{"compound": "BaSiN2(010)/CuAlSe2(110) interface", "method": "r²SCAN+rVV10", "interface separation energy [J/m2]": 0.429, "shortest interatomic distance across the interface [Å]": 3.39, "interfacial dipole shift [eV]": -2.29}